First-principles data

We ran rVV10 on C4O6 in P21/c, #14 (remark: without LO-TO splitting) and found that its highest phonon wavenumber at q = 0 (without LO–TO splitting) is 1842 cm^-1.
When the 193Ir Mössbauer spectrum of Sc5Ru4Ir in P4/mmm, #123 is calculated with r²SCAN, the Ir isomer shift relative to Ir metal is 1.13 mm/s.
We ran r²SCAN on Co2Sc3B2N3 in I4/mmm, #139 and found that its net spin moment is 0.0 Bohr magnetons per atom.
We ran r²SCAN on ordered Sn0.5Ge0.5F3 in C2/c, #15 and found that its band gap pressure coefficient is 2.7 meV/GPa, its calculated band gap volume deformation potential is -0.06 eV, its calculated derivative of the smallest direct gap with respect to ln V is -0.15 eV and its bulk modulus is 21.7 GPa.